Calculated properties

GAM gives Hf3STe5 (space group P3m1) a density of states within about 0.4 eV of the Fermi level of 0.240 states/eV per atom.
SCAN+rVV10 predicts that AuAgPdSe (space group C2/m) ((2+2) SL) has a density of states within about 0.4 eV of the Fermi level of 0.280 states/eV per atom.
PBEsol predicts that a neutral W-site vacancy (V_W) (site 1 of 3) in Mo2W5Ta (space group Pbam) (simulation box of 32 atoms) has a density of states within about 0.4 eV of the Fermi level of 0.557 states/eV per atom.
HISS gives a substitutional Na impurity at the Hf site (Na_Hf) in CdI2-type HfTe2 (sublattice concentration 1/9) a density of states within about 0.4 eV of the Fermi level of 0.276 states/eV per atom.
MGGAC gives TaNbGe2Sb2 (space group P4mm) a density of states within about 0.4 eV of the Fermi level of 0.235 states/eV per atom.
rev-vdW-DF2 predicts that a substitutional Si impurity at the Al site (Si_Al) in AlLa2Mg (space group P4/mmm) (sublattice concentration 1/8) has a density of states within about 0.4 eV of the Fermi level of 0.896 states/eV per atom.
HSEsol gives AuCu5Sn5Bi (space group P1) a density of states within about 0.4 eV of the Fermi level of 0.324 states/eV per atom.
PBEsol predicts that a substitutional Fe impurity at the Os site (Fe_Os) in Os2DySi2 (space group I4/mmm) (with 25% iron) has a density of states within about 0.4 eV of the Fermi level of 1.441 states/eV per atom, a spin polarisation near the Fermi level of -56.68 %, a net spin moment of the cell of 9.887 μB and a largest spin moment on one atom of 4.761 μB.
r²SCAN gives Al9Ag2Cu4 (space group C2/m) (uniaxially strained by +1.5% along [010], zero transverse strain) a density of states within about 0.4 eV of the Fermi level of 0.302 states/eV per atom, an energy relative to the unstrained cell of 1.843 meV/atom and a uniaxial stress, positive in tension of 2.772 GPa.
r²SCAN gives a neutral Sc-site vacancy (V_Sc) in CoIrScB2 (space group I-4m2) (simulation box of 25 atoms) a density of states within about 0.4 eV of the Fermi level of 0.451 states/eV per atom.
HSE06 gives Hf3ZrPd2 (space group P4mm) a density of states within about 0.4 eV of the Fermi level of 0.545 states/eV per atom.
r²SCAN+rVV10 gives δ-Al3Pd2 (space group P-3m1) a density of states within about 0.4 eV of the Fermi level of 0.220 states/eV per atom.
LDA predicts that a substitutional Na impurity at the Ca site (Na_Ca) in Al3PdCa2 (space group P63/mmc) (sublattice concentration 1/12) has a density of states within about 0.4 eV of the Fermi level of 0.436 states/eV per atom.
PBEsol predicts that a substitutional Ga impurity at the Zn site (Ga_Zn) in InZnAuSc (space group F-43m) (sublattice concentration 1/8) has a density of states within about 0.4 eV of the Fermi level of 0.358 states/eV per atom.
r²SCAN gives Y6Rh2Al5SnGe4 (space group Amm2) a density of states within about 0.4 eV of the Fermi level of 0.348 states/eV per atom.
HISS predicts that a neutral Ge interstitial in NaInGe (space group F-43m) (24-atom cell) has a density of states within about 0.4 eV of the Fermi level of 0.173 states/eV per atom.